Computed values

Crystal; Symmetry; System; Functional; Work function φ [eV]
Sc2ZrN; Immm; (010) surface; r2SCAN; 2.9
Cu2Pd6Ge; C2/m; (100) slab, 8.0 Å thick film; r2SCAN; 4.6
ScMgAu2Si2; P-6m2; (10-11) surface, ending in Sc over Si; r2SCAN; 3.4
CrV3C; C2/m; (100) slab, nonmagnetic calculation; r2SCAN; 4.8
ordered Hf0.8Zr0.2C; I4/m; (110) slab, 10.3 Å thick film; r2SCAN; 3.7
CoGa2; P4/mmm; (111) surface; r2SCAN; 4.6
MgRhCuAu; Pmmm; (001) surface, ending in CuAu over MgRh; r2SCAN; 4.5
Cu5Au4Pt; P4/mmm; (101) slab, 11.0 Å thick film; PBEsol; 5.0